First-principles data

Q: What does r2SCAN meta-GGA give for K3Au2 (Immm)?
A: The mean Bader charge (K) is 0.72 e and the mean Bader charge (Au) is -1.08 e.

Task: estimate the r2SCAN meta-GGA result for the crystalline W3Rh/hafnium oxide interface, interfacial oxygen 2 nm⁻² (remark: a learned potential made the glass; this method failed its lab check).
Answer: effective work function 4.261 eV

Task: estimate the r2SCAN+rVV10 with HSE06 band edges result for the terbium nitride (100)/lanthanum oxyorthosilicate (100) interface (remark: 4f levels left out).
Answer: valence offset (film less substrate) 3.22 eV and conduction offset (film less substrate) -2.29 eV

Task: estimate the MACE-MPA-0 (machine-learned potential) result for Mo2WH3 (Cmcm, no. 63).
Answer: volume 8.8 Å³/atom

Task: estimate the HSE06 hybrid DFT result for the point defect H(i) in Al28.57Mg14.29O57.14 glass (remark: this method failed its lab check; a learned potential made the glass).
Answer: standard deviation over sites of the transition level above valence band (+1/0) 0.35 eV, standard deviation over sites of the transition level above valence band (0/-1) 0.75 eV and standard deviation over sites of the transition level above valence band (+1/-1) 0.41 eV

Q: What does r2SCAN+U give for LiCrGe2O6 (C2/c, no. 15)?
A: The magnetisation is 0.31 T.

Task: estimate the r2SCAN meta-GGA result for RaScF5 (Cmcm, no. 63).
Answer: energy of formation -4.19 eV/atom

Task: estimate the HSE06 hybrid DFT result for the point defect N(O) in Y6MoO12 (R-3, no. 148) (18f (0.04, 0.18, 0.89)).
Answer: transition level above valence band (+3/+2) 1.48 eV and transition level below conduction band (+3/+2) 2.37 eV

Task: estimate the r2SCAN with HSE06 band edges result for the point defect Be(Ge) in BeZnGe2As4 (I-4, no. 82) (2b site (0, 0, 0.5), under growth conditions most favorable to the defect) (remark: further charges may be stable).
Answer: formation energy with Fermi level at valence band top (charge 0) 1.28 eV, formation energy with Fermi level at valence band top (charge -1) 1.31 eV and formation energy with Fermi level at valence band top (charge -2) 1.41 eV

Q: What does r2SCAN meta-GGA give for HfCuB (Cmcm, no. 63)?
A: The shear modulus is 118 GPa, the Young's modulus is 292 GPa, the Poisson ratio is 0.24, the density is 11.3 g/cm³, the hydrostatic bulk modulus is 186 GPa and the universal anisotropy index is 0.53.

Task: estimate the SevenNet-0 (machine-learned potential) result for PdNiGe2Si2 (R-3m, no. 166) (using the CoNiGe2Si2 cell parameters).
Answer: lowest optical phonon at the zone centre (negative if imaginary) -39.99 cm⁻¹

Task: estimate the r2SCAN+rVV10 result for BaSb2S4 (Cc, no. 9).
Answer: mean Bader charge (Ba) 1.52 e, mean Bader charge (Sb) 1.26 e and mean Bader charge (S) -1.01 e

Task: estimate the r2SCAN meta-GGA result for Ga3O3(BO3) (P63/m).
Answer: net moment 0.00 μB/atom

Q: What does r2SCAN meta-GGA give for Ba3TeO6 (barium orthotellurate) (P21/c, no. 14)?
A: The theoretical band gap is 4.11 eV.

Task: estimate the r2SCAN+SOC result for MoSnO4 (P213, no. 198) ((001)-plane biaxial strain: -1.5%).
Answer: volume 16.0 Å³/atom

Task: estimate the r2SCAN+rVV10 result for cadmium tin phosphide (101) on top of cadmium silicon arsenide (101).
Answer: work of separation 1.64 J/m² and shortest distance across 2.25 Å

Task: estimate the r2SCAN+rVV10 result for SbClF8 (P-1).
Answer: nearest neighbours (Cl–F) 1.58 Å and nearest neighbours (Sb–F) 1.88 Å

Task: estimate the r2SCAN meta-GGA result for Mo5Si2 (P1).
Answer: net moment 0.00 μB/atom

Task: estimate the r2SCAN+rVV10 result for C6H8Cl2CuN4 (P-1, no. 2).
Answer: elastic constant (C24) 8.3 GPa, elastic constant (C25) -0.5 GPa, elastic constant (C26) 1.5 GPa, elastic constant (C34) 3.4 GPa, elastic constant (C35) -1.4 GPa and elastic constant (C36) -1.5 GPa

Task: estimate the r2SCAN meta-GGA result for Ba3ZnRu2O9 (P-3m1, no. 164) (temperature: 300 K).
Answer: lattice thermal conductivity 4.3 W/(m K), isotopically pure lattice thermal conductivity 4.3 W/(m K), lattice thermal conductivity in 100 nm grains 3.3 W/(m K), lattice thermal diffusivity 1.6 mm²/s, isochoric heat capacity 2.61 MJ/(m³ K) and heat capacity weighted anharmonic linewidth percent of frequency 2.0

Task: estimate the r2SCAN+rVV10 result for Tl2ScInI6 (R3, no. 146).
Answer: energy above hull 56 meV/atom, cohesive energy 2.94 eV/atom, density 5.26 g/cm³ and formation energy with spin-orbit coupling -0.869 eV/atom

Task: estimate the r2SCAN meta-GGA result for Fr2RbEuF6 (Fm-3m, no. 225).
Answer: energy above hull 0.0 meV/atom, density 5.62 g/cm³ and formation energy with spin-orbit coupling -3.337 eV/atom

Q: What does TASK give for a (100) thin film of Fr2SnI4 (thickness: approx. 9 Å, indexing: ordered cell, substitution: Br for outermost I)?
A: The ionization energy is 4.59 eV.

Task: estimate the r2SCAN meta-GGA result for BaSr2Ti2O7 (I4/mmm, no. 139).
Answer: bulk modulus 150 GPa

Q: What does r2SCAN meta-GGA give for Tutton salt Tl2Zn(SO4)2·6H2O?
A: The hole mass (at 19° from [101]) is 6.3 m_e, the hole mass (at 3° from [10−1]) is 7.5 m_e and the hole mass (along b) is 9.7 m_e.

Task: estimate the r2SCAN meta-GGA result for PbOsF6 (P-1, no. 2).
Answer: net moment 0.00 μB/atom

Q: What does r2SCAN shifted to the HSE06 gap+SOC give for BaBiO(AsO4) (P-1, no. 2)?
A: The onset of direct absorption at 1 per μm is 4.52 eV, the theoretical onset above band gap is 0.09 eV, the onset of direct absorption at 10 per μm is 4.82 eV, the direct absorption at 589 nm is 0.00 per μm and the efficiency of an ideal solar cell 0.5 μm thick by direct absorption is 0.0 %.

Q: What does r2SCAN meta-GGA give for La2CuZn4Ge3 (P-4m2, no. 115)?
A: The absorption of a small sphere in water (400 to 700 nm) is 12 μm²/μm³ and the absorption of a small sphere in water (700 to 1350 nm) is 4.5 μm²/μm³.

Q: What does r2SCAN meta-GGA give for Ta2O5-Al2O3-ZrO2 glass (molar ratio 46:31:23) (remark: a learned potential made the glass)?
A: The static dielectric constant is 14.645.

Q: What does r2SCAN and r2SCAN+rVV10 give for TeSe (P1, no. 1) (remark: signs depend on the cell's orientation)?
A: The Pockels coefficient (r11) is -17.4 pm/V, the Pockels coefficient (r62) is 8.28 pm/V, the Pockels coefficient (r21) is 6.57 pm/V, the Pockels coefficient (r22) is 4.63 pm/V, the Pockels coefficient (r63) is -3.69 pm/V and the Pockels coefficient (r23) is -2.36 pm/V.

Q: What does r2SCAN meta-GGA give for TiCrMn (Imma)?
A: The elastic constant (C44) is 91.4 GPa, the elastic constant (C55) is 63.7 GPa and the elastic constant (C66) is 76.6 GPa.

Q: What does r2SCAN+SOC give for InS (indium(II) sulfide) (R-3m, no. 166)?
A: The undoped conductivity over relaxation time (600 K) is 3.7e-05 ×10¹⁸ per Ω m s and the undoped conductivity over relaxation time (900 K) is 0.0031 ×10¹⁸ per Ω m s.